DFT results

Ni5Co3Mn2 (space group P4/mmm, no. 123) / r²SCAN / theoretical E_gap 0.00 eV
InZnBr3 (space group P1, no. 1) / HSE / theoretical E_gap 3.70 eV
C5H8O3S (space group P-1) / HSE / theoretical E_gap 5.48 eV
BaDyCo4O7 (space group Cmc21) / HSE (remark: 4f levels left out) / theoretical E_gap 2.15 eV
VRhO4 (space group Cmcm, no. 63) / HSE / theoretical E_gap 2.13 eV
AgZr2Hf (space group P4/mmm, no. 123) / r²SCAN / theoretical E_gap 0.00 eV
Cu2SrGeTe4 (space group I-42m, no. 121) / GGA-PBEsol / theoretical E_gap 0.00 eV
Al2CuO4 spinel / HSE06+D3 / theoretical E_gap 2.84 eV
La5K7H2O10 (space group C2/m, no. 12) / HSE / theoretical E_gap 3.97 eV
Al2BaS4 (space group I422, no. 97) / LMBJ / theoretical E_gap 4.98 eV; vs expt.: Al2BaS4 (cubic, Pa-3): band gap 4.1 eV
Rb2HgAsI6 (space group Fm-3m) / r2SCAN+rVV10 / theoretical E_gap 0.00 eV
ordered Mg0.5Zn0.5S (space group Pmc21, no. 26), -1.2% uniaxial strain along [010] / M05-2X / theoretical E_gap 6.05 eV
Nb2Rb2P2S11 (space group P21/m, no. 11) / HSE / theoretical E_gap 2.11 eV
C12H12CoN10O10S2 (space group P-1, no. 2) / HSE / theoretical E_gap 4.24 eV
Cs3KAg2As2 (space group Pm), on the lattice of Cs3KAg2P2 / HSE / theoretical E_gap 1.60 eV
ordered Ga0.2Al0.8Sb (space group Imm2, no. 44) / GW (G0W0@r2SCAN) / theoretical E_gap 1.78 eV; vs expt.: Ga0.2Al0.8Sb (alloy, F-43m): band gap 1.49 eV (300 K, cast ingot, p-type 8.6e17 to 2.8e18 cm-3, optical)
LiSr2BeB3O8 (space group P21/c, no. 14) / HSE / theoretical E_gap 6.58 eV
NaKFrSb (space group P-3m1, no. 164), on the lattice of FrRbNaSb / r²SCAN / theoretical E_gap 0.55 eV
Cs2La2PaSe6 (space group C2/m) / HSE / theoretical E_gap 2.17 eV
Mo2GaC (space group R3m) / r²SCAN / theoretical E_gap 0.00 eV; vs expt.: Mo2GaC (MAX phase, P63/mmc): band gap 0 eV (a metal, no gap)
SrBaSbI (space group R3m, no. 160) / HSE / theoretical E_gap 1.79 eV
C14H15BrO4S (space group P-1) / r2SCAN+rVV10 / theoretical E_gap 3.65 eV
Mg4Pd2PtAg (space group R-3m) / r²SCAN / theoretical E_gap 0.00 eV
AlBAs2 (space group P-4m2, no. 115), -3% biaxial strain in the (100) plane, other dimensions held / HSE12s / theoretical E_gap 0.82 eV
ordered In0.5Ga0.5S (space group R3m, no. 160) / HSE06+D3(BJ) / theoretical E_gap 1.94 eV
AcCeNa2S4 (space group P2/m, no. 10) / HSE / theoretical E_gap 3.06 eV
Tl4SiGeS10 (space group P1, no. 1), on the lattice of In4SiGeS10 / LDA / theoretical E_gap 0.97 eV
LaAlTeO6 (space group P-31c) / HSE06 with spin-orbit coupling / theoretical E_gap 5.63 eV
Bi3La6PTe2 (space group C2/m, no. 12), on the lattice of La6Bi3PSe2 / HSE12 / theoretical E_gap 0.00 eV
C6At6 (space group P21/c, no. 14) / SCAN+rVV10 / theoretical E_gap 0.60 eV
ThBrCl (space group P21/m, no. 11), 2D slab, 2 layers / HSE06+D3(BJ) / theoretical E_gap 0.00 eV
ZrTi2Se4 (space group C2/m) / HSE / theoretical E_gap 0.00 eV